Calculations on CSi7 (R3m) with PBEsol yield a volume of the conventional unit cell (hexagonal axes, 24 atoms) of 420.5 Å³. With rev-vdW-DF2, we obtain for MoPbSe3Te (Pm) a volume of the conventional unit cell (6 atoms) of 154.5 Å³ and a volume per atom of 25.75 Å³. With optB88-vdW, we obtain for molybdenum tetraphosphide (MoP4) (C2/c) a volume of the conventional unit cell (20 atoms) of 336.5 Å³. With r2SCAN+rVV10, we obtain for intermetallic CrFe4Pd (F-43m) a volume of the conventional unit cell of 316.9 Å³ and a number of formula units Z of 4. With PBEsol, we obtain for CrNi (P4/mmm) a volume of the conventional unit cell of 21.46 Å³ and a number of formula units Z of 1. With MS0, we obtain for strontium oxide (SrO) (P63/mmc) a volume of the conventional unit cell (4 atoms) of 68.54 Å³. With LDA, we obtain for AuSbTe2 (P3m1) a volume of the conventional unit cell of 135.5 Å³ and a number of atoms in the cell of 4. With r2SCAN+SOC, we obtain for Hf2Si2SeS (P4mm) a volume of the conventional unit cell of 104.4 Å³ and a number of formula units Z of 1. With r2SCAN, we obtain for Rb2KYF6 (R-3) a volume of the conventional unit cell (hexagonal axes) of 595.2 Å³ and a number of formula units Z of 3. With r2SCAN+U, we obtain for the strontium plutonium chloride Sr2PuCl8 (C2/m) a volume of the conventional unit cell of 654.5 Å³ and a number of atoms in the cell of 22. With PBE, we obtain for AlGaNSb (R3m) a volume of the conventional unit cell (hexagonal axes, Z = 3) of 235.9 Å³ and a volume per atom of 19.66 Å³. Calculations on GaLiSSe (I212121) with r2SCAN yield a volume of the conventional unit cell of 345.2 Å³ and a number of atoms in the cell of 16. With HSE06, we obtain for intermetallic Ag7Ga3 (C2/m) a volume of the conventional unit cell of 345.1 Å³ and a number of formula units Z of 2. With r2SCAN, we obtain for CsPtAg (P4/mmm) a volume of the conventional unit cell of 114.4 Å³ and a number of atoms in the cell of 3. Calculations on Sr3SnSe (Pm-3m) with PET-OMat-S (machine-learned potential) yield a volume of the conventional unit cell of 197.6 Å³ and a number of atoms in the cell of 5. With r2SCAN+D3(BJ), we obtain for the tantalum titanium tin selenide TaTi2SnSe8 (P2/m) a volume of the conventional unit cell of 282.0 Å³ and a number of formula units Z of 1.